According to HSE06, CdK2O4Zr (I-4) (lattice fixed to that of K2CdTiO4) has a calculated band gap of 4.32 eV.
At the G0W0 with spin-orbit coupling level, ZnAl4As4Se (R3m) shows a calculated band gap of 2.36 eV.
At the HSE06 level, the (100) surface of Ag4Al (I4/m) (9.5 Å film) shows a calculated band gap of 0.00 eV.
According to r2SCAN0, AsIrTe (Pca2_1) has a calculated band gap of 2.14 eV.
At the r2SCAN level, AsAu3Sn4 (Cmmm) shows a calculated band gap of 0.00 eV.
According to HSE06, B2CaO6Sn (R-3) has a calculated band gap of 5.96 eV.
At the HISS level, Sb2Se5Sn (P1) ((001) biaxial strain, ε = -1.6%) shows a calculated band gap of 2.37 eV.
At the r2SCAN level, rock-salt NZr ((110) biaxial strain, ε = +0.8%) shows a calculated band gap of 0.00 eV. In the lab, unstrained NZr (NaCl type, Fm-3m) shows a band gap of 0 eV (a metal, no gap).
According to HISS, NbWRu6Si4 (I4/mmm) (-0.5% uniaxial strain along [001]) has a calculated band gap of 0.00 eV.
According to HSE06, C28H26CuN4O10 (P-1) has a calculated band gap of 3.82 eV.
At the HSE06 level, BeSe4Zn3 (P-43m) shows a calculated band gap of 2.99 eV.
According to GW (G₀W₀@r2SCAN), HgTe3Zn2 (Cc) has a calculated band gap of 1.56 eV.
At the LDA level, C54H58Sn2 (P-1) shows a calculated band gap of 0.67 eV.
According to HSE06, RbAsSeO6 (P312) has a calculated band gap of 4.80 eV.
According to HSE06, ordered In0.5Ga1.5O3 (R-3) has a calculated band gap of 3.93 eV. Measurements on In0.5Ga1.5O3 (alloy) find a band gap of 4.55 eV (PLD film).
At the HSE06 level, AlCsO4Ti (Imm2) shows a calculated band gap of 5.80 eV.
At the HSE06 level, Al4HfLu2MgO12 (Pm) shows a calculated band gap of 6.94 eV.
At the HSE06 level, Rb2Ag2HfTe4 (C2/m) shows a calculated band gap of 0.45 eV.
According to HSE06, GeO6PbTi (P2_1/c) has a calculated band gap of 3.07 eV.
According to HSE06, AgBaScSeTe2 (Cmcm) has a calculated band gap of 1.24 eV.
At the r2SCAN+U level, MnO2 (I4/m) shows a calculated band gap of 1.87 eV. Experimentally, it has a band gap of 1.3 eV (α).
According to HSE12s+SOC, Ba2O6SbTl (I4/m) (external pressure of 12 GPa) has a calculated band gap of 2.47 eV.
At the HSE06+D3(BJ) level, AgBiCuF8 (Cm) (remark: doubtful) shows a calculated band gap of 1.27 eV.
According to HSE06, BCoFe (Fmmm) has a calculated band gap of 0.00 eV.